First-principles data

With r2SCAN, we obtain for As6O25Si4Sn (R-3, #148) a unit-cell volume (hexagonal axes, Z = 3) of 1520 Å³ and a volume per atom of 14.07 Å³. Calculations on intermetallic TcAl2 (Fddd, #70) with r2SCAN yield a volume of the conventional unit cell (Z = 8) of 343.7 Å³. With r2SCAN, we obtain for PbHfS3 (lead hafnium sulfide) (Pnma, #62) a conventional cell volume of 485.8 Å³ and a number of formula units Z of 4. Calculations on Hg4SeTe3 (P-43m, #215) with PBE yield a cell volume of 282.6 Å³ and a number of formula units Z of 1. Calculations on CSY2 (R-3m, #166) with r2SCAN yield a conventional cell volume (hexagonal axes) of 228.7 Å³ and a number of formula units Z of 3. With vdW-DF3-opt2, we obtain for As2Ga4Se3Si2Te (P3m1, #156) a volume of the unit cell of 298.6 Å³ and a number of formula units Z of 1. Calculations on Ni2In4O9 (nickel indium oxide) (Cmcm, #63) with r²SCAN+U yield a unit cell volume (60 atoms) of 711.6 Å³ and a volume per atom of 11.86 Å³. Calculations on La2Ni2Se5 (lanthanum nickel selenide) (C2, #5) with r²SCAN+rVV10 yield a volume of the conventional unit cell of 774.4 Å³ and a number of formula units Z of 4. Calculations on Al2AsBiTe4 (P2/m, #10) with MS2 yield a volume of the unit cell (8 atoms) of 209.7 Å³. Calculations on intermetallic PdZnAgCu (P4mm, #99) with PET-OMAD-S (machine-learned potential) yield a unit cell volume (4 atoms) of 55.73 Å³. With PBE, we obtain for CsHg4As3 (P4/mmm) a unit cell volume (8 atoms) of 234.2 Å³ and a volume per atom of 29.27 Å³. With r2SCAN, we obtain for intermetallic Sc6PtCd (F4132, #210) a conventional cell volume (64 atoms) of 1362 Å³ and a volume per atom of 21.28 Å³. With r2SCAN, we obtain for Ti2MoVSi4 (titanium molybdenum vanadium silicide) (Pmmm, #47) a cell volume (Z = 1) of 112.2 Å³. With GAM, we obtain for ordered Ga0.2Al0.8N (Immm, #71) a cell volume of 173.8 Å³ and a number of atoms in the cell of 20. With r²SCAN+rVV10, we obtain for GeP2S6 (R3, #146) a unit cell volume (hexagonal axes) of 573.5 Å³ and a number of formula units Z of 3. With LDA, we obtain for CdZnSe2 (P3m1) a unit cell volume of 97.20 Å³ and a number of formula units Z of 1.